First-principles data

Compound  Symmetry  Functional  Result
SrPd4SbAs2  P4/mmm  DFT-r2SCAN  conventional cell volume (Z = 1) 157.8 Å³
SrPdO2  #123  DFT (LDA)  cell volume V (4 atoms) 53.71 Å³; volume per atom 13.43 Å³
KCeNbO5  #15  DFT-r2SCAN  unit cell volume (32 atoms) 568.3 Å³; volume per atom 17.76 Å³
DyIr2Si  #141  DFT-PBE  volume of the unit cell (32 atoms) 577.3 Å³; volume per atom 18.04 Å³